LDA run on Al8C3N4 in R-3m finished: N(E) within ~0.4 eV of EF = 0.094 states/eV per atom
r2SCAN run on W3MoSi2C6 in P3m1 finished: N(E) within ~0.4 eV of EF = 0.463 states/eV per atom
HSE06 run on Pt₈Al₂₁ in I4₁/a finished: N(E) within ~0.4 eV of EF = 0.168 states/eV per atom
r2SCAN run on BaMn₂Sn₂ in I4/mmm finished: N(E) within ~0.4 eV of EF = 0.303 states/eV per atom, largest local magnetic moment (spin contribution) = 4.261 Bohr magnetons
PBEsol run on NbPdSi in Pnma, +2.4% biaxial strain in the (010) plane finished: N(E) within ~0.4 eV of EF = 0.555 states/eV per atom, energy relative to the unstrained structure = 11.39 meV atom⁻¹, mean in-plane stress (negative in compression) = 4.776 GPa
HSE06 run on ordered Zr₃In₀.₅Al₀.₅ in Pm3̄, vanadium dopant on a Zr site, 1/24 substitution (remark: doubtful: the cells may be in different spin or electronic states, so their differences needn't come from the stated change) finished: N(E) within ~0.4 eV of EF = 0.801 states/eV per atom
SCAN+rVV10 run on MgLaPtGe₂ in I4̄m2 finished: N(E) within ~0.4 eV of EF = 0.246 states/eV per atom
PBEsol run on Ta₂ZrN₃ in Ima2, at the lattice parameters of Ta₂NbN₃ finished: N(E) within ~0.4 eV of EF = 0.249 states/eV per atom